Simulation summary

Rb2TiO3 [I4mm, no. 107]; DFT (r2SCAN); total magnetic moment: 0.00 μB per formula unit
Hf2CS MAX phase; DFT (r2SCAN); total magnetic moment per formula unit: 0.00 μB
Co3Ni2 [P-3m1, no. 164]; DFT (PBEsol) (remark: another spin order may be lower); magnetic moment: 6.11 μB per formula unit
Tl4ScOsO4F4 [Cmmm, no. 65]; r2SCAN+rVV10; total spin moment: 0.00 μB/formula unit
skutterudite Sn3Ir2S3 [R-3]; DFT (r2SCAN); total spin moment: 0.00 μB per formula unit
Pu2SOBr2 [P-4m2, no. 115]; hybrid DFT (HSE06) (remark: another spin order may be lower); magnetic moment per formula unit: 10.00 μB
Hf2Zr2Zn3Ga [Fmmm, no. 69]; DFT (r2SCAN); net magnetic moment: 0.00 μB per formula unit
WAl [P4/nmm, no. 129]; DFT (r2SCAN); net moment per formula unit: 0.00 μB
Sn2HfRuO6 [C2/m]; DFT (PBE) (remark: another spin order may be lower); magnetic moment: 2.00 μB per formula unit
SrRuTeO6 [P312]; DFT (PBEsol) (remark: other calculations of this phase find no net moment); total magnetic moment per formula unit: 2.00 μB
Rh2Te [Cmcm, no. 63]; DFT (r2SCAN); total magnetic moment: 0.00 μB/formula unit
NaPtGa2 [Cmcm, no. 63]; r2SCAN+rVV10; magnetic moment: 0.00 μB/formula unit